Simulation summary

[PBEsol+DMFT] VCuCd2 (P4/mmm): largest screened d-shell local moment in the paramagnetic phase = 3.608 Bohr magnetons, largest instantaneous d-shell magnetic moment = 3.788 Bohr magnetons